formula  symmetry  method  result
orthorhombic DyFe4Te4  Cmmm  r²SCAN  volume of the unit cell (18 atoms) 422.1 Å³; volume per atom 23.45 Å³
rhombohedral Bi3Te4  R-3m  r²SCAN+D3(BJ)  cell volume (hexagonal axes) 724.5 Å³; number of formula units Z 3
monoclinic InSi4P  C2  r²SCAN  conventional cell volume 281.2 Å³; number of formula units Z 2; volume per atom 23.43 Å³
rhombohedral In2GeTe4  R-3m  r²SCAN+rVV10  volume of the conventional unit cell (hexagonal axes) 631.9 Å³; number of formula units Z 3
MgGeN2  Pca21  r²SCAN+rVV10  unit-cell volume (32 atoms) 373.1 Å³
rhombohedral LiNbCl6  R-3  r²SCAN+rVV10  cell volume (hexagonal axes) 550.3 Å³; number of atoms in the cell 24
orthorhombic SrHfO3  Cmcm  PBEsol  cell volume 412.9 Å³; number of atoms in the cell 20
Hf3PtCu2  P4/mmm  SevenNet-l3i5 (machine-learned potential)  volume of the conventional unit cell 105.3 Å³; number of formula units Z 1
tetragonal ZrO2  -  r²SCAN  unit cell volume (Z = 2) 67.80 Å³; volume per atom 11.30 Å³
C15 YIr2  Fd-3m  PBEsol  volume of the unit cell 420.7 Å³; number of formula units Z 8
Fe3Ni2  C2/m  PBEsol  unit-cell volume (Z = 2) 109.0 Å³
tetragonal Co2InS2  I4/mmm  MS-PBEl  cell volume V (10 atoms) 174.3 Å³
Tm2Co6Ga3  R-3c  PBE  unit cell volume (hexagonal axes) 988.0 Å³; number of formula units Z 6; volume per atom 14.97 Å³
NdScO3  Pnma  rVV10  conventional cell volume 266.4 Å³; number of formula units Z 4
TaAl3  P4/mmm  OFR2  conventional cell volume 65.16 Å³; number of atoms in the cell 4
trigonal SiC  P3m1  MACE-MPA-0 (machine-learned potential)  unit cell volume (Z = 5) 105.7 Å³
monoclinic RuPdNi2Ge4  Pm  LDA  conventional cell volume 111.8 Å³; number of formula units Z 1
tetragonal VPd2Cu  P4/mmm  PET-OMAD-S (machine-learned potential)  unit cell volume (Z = 1) 53.26 Å³
cubic Ba  Im-3m  LDA  conventional cell volume 108.3 Å³; number of atoms in the cell 2
monoclinic La4RuAg2  C2/m  r²SCAN  cell volume V 419.0 Å³; number of atoms in the cell 14
hexagonal NbC  P-6m2  PBE  unit-cell volume (Z = 1) 23.24 Å³
BaPbTi2O6  R3m  r²SCAN  volume of the conventional unit cell (hexagonal axes, 30 atoms) 383.4 Å³
layered LiTiO2  -  MACE-MPA-0 (machine-learned potential)  unit-cell volume (hexagonal axes, Z = 3) 112.5 Å³; volume per atom 9.374 Å³
orthorhombic CoCuGe2  Pmn21  r²SCAN  conventional cell volume 109.6 Å³; number of atoms in the cell 8; volume per atom 13.70 Å³